- W2Al [P63/mmc]: HSE06 hybrid DFT cell volume 91.57 Å³, number of formula units Z 2, volume per atom 15.26 Å³
- phenakite (beryllium orthosilicate): GGA-PBEsol cell volume (hexagonal axes, Z = 18) 1114 Å³
- L21 Ru2TiSn: BLYP cell volume (16 atoms) 260.3 Å³, volume per atom 16.27 Å³
- full-Heusler Ru2HfSn: r2SCAN+rVV10 cell volume (16 atoms) 260.0 Å³
- face-centered cubic elemental lithium: GGA-PBE cell volume (4 atoms) 80.23 Å³, volume per atom 20.06 Å³
- α-cristobalite SiO2 [P41212]: HSE06 hybrid DFT cell volume 181.5 Å³, number of atoms in the cell 12
- Cs3NiGeO5 [P-1, no. 2]: r2SCAN+U cell volume (20 atoms) 449.8 Å³
- Ca5AgAu4 [P4/mmm]: r2SCAN meta-GGA cell volume 237.7 Å³, number of formula units Z 1, volume per atom 23.77 Å³
- Li4In2GaSb [R-3m, no. 166]: GGA-PBEsol cell volume (hexagonal axes, 24 atoms) 442.0 Å³
- RbGdS2 [P6_3/mmc, no. 194]: HSE06 hybrid DFT cell volume 224.4 Å³, number of formula units Z 2
- Sr3In4Al2 [C2/m, no. 12]: GGA-PBEsol cell volume (18 atoms) 504.1 Å³, volume per atom 28.01 Å³
- Rh4Ni2AlIn5 [I4/mmm, no. 139]: GGA-PBEsol cell volume 367.6 Å³, number of formula units Z 2
- Ca2LaInS4 [P2/m]: MACE-MPA-0+D3(BJ) (machine-learned potential) cell volume (Z = 1) 195.4 Å³, volume per atom 24.43 Å³
- Ru2PoTe3 [R-3, no. 148]: r2SCAN+rVV10 cell volume (hexagonal axes) 815.8 Å³, number of atoms in the cell 36, volume per atom 22.66 Å³
- Ge3Si5 [Amm2]: DFT-LDA cell volume (16 atoms) 329.3 Å³
- CsZnSbBr4Cl2 [C2, no. 5]: SCAN+rVV10 cell volume 638.9 Å³, number of formula units Z 2
- Mn4FePtNi4 [P4mm]: GGA-PBEsol cell volume (10 atoms) 120.5 Å³, volume per atom 12.05 Å³
- Tl2PtI6 [P2_1/c, no. 14]: r2SCAN+rVV10 cell volume (18 atoms) 648.0 Å³, volume per atom 36.00 Å³
- Fe5Co3PtNi [P4mm, no. 99]: MACE-MPA-0 (machine-learned potential) (remark: doubtful: it relaxed to a cell whose proportions differ from the given one's by over 8%) cell volume (10 atoms) 122.0 Å³
- AlGa3AsP3 [R3m, no. 160]: GFN1-xTB (tight binding) cell volume (hexagonal axes) 538.0 Å³, number of formula units Z 3
- BaSrMnSbO6 [F-43m, no. 216]: GGA-PBEsol cell volume (40 atoms) 509.6 Å³
- GaInO3 [P2/m, no. 10]: GGA-PBEsol cell volume (10 atoms) 177.9 Å³, volume per atom 17.79 Å³
- ordered Cs0.5Rb0.5PbBr3 [Pmn2_1, no. 31]: rMS-RPBEl (remark: doubtful: it relaxed to a cell whose proportions differ from the given one's by over 8%) cell volume (20 atoms) 862.7 Å³, volume per atom 43.13 Å³
- La12PtBi6Se5 [C2/m, no. 12]: r2SCAN+rVV10 cell volume 1544 Å³, number of atoms in the cell 48, volume per atom 32.16 Å³